Calculated properties

formula; symmetry; method; result
Ni3Ir2Si5 (nickel iridium silicide); C2/m, No. 12; DFT-r2SCAN; unit cell volume (Z = 2) 247.7 Å³
hexagonal yttrium sesquioxide; P-3m1, No. 164; DFT-r2SCAN; "cell volume 67.55 Å³; number of formula units Z 1; volume per atom 13.51 Å³"
Pb3ZrSn2O9; Cmmm; DFT-r2SCAN; cell volume V (30 atoms) 416.7 Å³
LaTl2In intermetallic; P4/mmm, No. 123; DFT-r2SCAN; cell volume (4 atoms) 113.3 Å³